DFT results

formula, symmetry, theory, E_f [eV atom⁻¹]
BeGaNS, P3m1, DFT (r2SCAN), -0.89
CaBePH, P3m1, DFT (LDA), -0.90